Calculated properties

Calculations on orthorhombic Cs2Cu2ZrTe4 (space group C222) with r2SCAN+rVV10 yield a cell volume per atom of 33.1 A^3/atom.